First-principles data

* MgAl2HfN4 (R-3m): r2SCAN volume of the conventional unit cell (hexagonal axes) 265.0 Å³, number of formula units Z 3